Computed values

According to DFT-r2SCAN, Ba2Pt3Cd14 (R-3m) has a total magnetic moment per formula unit of 0.00 μB.
At the r²SCAN+rVV10 level, TiZn<sub>4</sub> (Imma, #74) shows a total spin moment per formula unit of 0.00 μB.
According to r²SCAN+rVV10, ScSbO<sub>3</sub> (R-3, #148) has a total spin moment per formula unit of 0.00 μB.
According to DFT-PBEsol, MgFePd<sub>6</sub> (P4/mmm, #123) has a total magnetic moment per formula unit of 4.04 μB.
According to DFT-r2SCAN, RuIrCo (P3m1, #156) (remark: doubtful; another spin order may be lower) has a magnetic moment per formula unit of 2.01 μB.
At the DFT-r2SCAN level, Sn<sub>5</sub>P<sub>3</sub>F<sub>2</sub> (R-3m, #166) shows a magnetic moment of 0.00 μB per formula unit.
At the DFT-r2SCAN level, HgZnGa<sub>3</sub>As<sub>3</sub>Se<sub>2</sub> (P1, #1) shows a magnetic moment per formula unit of 0.00 μB.
According to DFT-PBEsol, FeSc<sub>2</sub>Si<sub>2</sub> (P4/mbm, #127) (remark: other calculations of this phase find no net moment) has a magnetic moment of 1.05 μB/formula unit.
At the r²SCAN+U level, Sc<sub>4</sub>V<sub>2</sub>O<sub>11</sub> (P-1, #2) shows a total spin moment of 0.00 μB/formula unit.
According to DFT-r2SCAN, TaPd<sub>12</sub>In<sub>3</sub> (P4/mmm, #123) has a total spin moment of 0.00 μB/formula unit.
At the DFT-r2SCAN level, NiGe (P213) shows a total spin moment per formula unit of 0.00 μB.
At the r²SCAN+rVV10 level, BaPtBi (P213) shows a magnetic moment of 0.00 μB/formula unit.
At the DFT-r2SCAN level, Ce2InGe2 (P4/mbm) (remark: the magnetic order is undecided) shows a magnetic moment of 0.00 μB per formula unit.
At the DFT-r2SCAN level, LaAlN<sub>2</sub> (P4/nmm, #129) shows a M<sub>tot</sub> of 0.00 μB per formula unit.
According to r²SCANh, Y24Cu7CrO48 (P-1) (remark: the magnetic order is undecided) has a magnetic moment of 3.00 μB per formula unit.
At the DFT-r2SCAN level, Y<sub>3</sub>Co<sub>2</sub>Zn (P4/mmm, #123) (remark: another spin order may be lower) shows a net moment per formula unit of 1.12 μB.
According to r²SCAN+rVV10, CPN<sub>3</sub> (Cmcm, #63) has a total spin moment of 0.00 μB/formula unit.
According to r²SCAN+rVV10, AgAcBaTe₃ (Pnma) has a net moment per formula unit of 0.00 μB.
According to mTASK, YCrO4 (I41/amd) has a M<sub>tot</sub> per f.u. of 1.00 μ_B.
At the DFT-PBE level, AgAuCo<sub>2</sub>In<sub>8</sub> (P422, #89) (remark: another spin order may be lower) shows a magnetic moment of 0.87 μB per formula unit.
At the DFT-PBE level, Ni3TiS5 (P3m1) shows a total spin moment of 0.00 μB per formula unit.
According to DFT-HSE06, CdCoOS (P4/nmm) (remark: another spin order may be lower) has a net moment per formula unit of 2.82 μB.
At the DFT-r2SCAN level, Fe3Ni2Pd (Cmmm) shows a magnetic moment of 10.52 μB per formula unit.
At the DFT-PBE level, SiH (P-3m1, #164) shows a magnetic moment per formula unit of 0.00 μB.
According to MS2, spinel HgCr<sub>2</sub>S<sub>4</sub> has a magnetic moment per formula unit of 6.00 μB.
According to r²SCAN+rVV10, Nd<sub>2</sub>Pd<sub>3</sub>Sb<sub>4</sub> (Pmma, #51) (remark: 4f moments left out) has a total spin moment of 0.00 μB per formula unit.
According to DFT-r2SCAN, beryl (Be<sub>3</sub>Al<sub>2</sub>Si<sub>6</sub>O<sub>18</sub>) has a total spin moment of 0.00 μB/formula unit.
At the r²SCAN+rVV10 level, Cu2Cr4Te3Se3 (P31m) shows a net moment per formula unit of 14.00 μB.
According to DFT-r2SCAN, Pr<sub>3</sub>Pt<sub>3</sub>Sb<sub>4</sub> (I-43d, #220) (remark: 4f moments left out) has a total magnetic moment per formula unit of 0.00 μB.
At the DFT-r2SCAN level, Ca<sub>6</sub>TiO<sub>8</sub> (Fm-3m, #225) shows a magnetic moment of 0.00 μB per formula unit.
According to DFT-r2SCAN, Sr<sub>2</sub>CaTeO<sub>6</sub> (Fm-3m, #225) has a total magnetic moment of 0.00 μB/formula unit.
At the DFT-PBE level, ScHfCo<sub>2</sub> (Fm-3m, #225) shows a M<sub>tot</sub> of 1.18 μB per formula unit.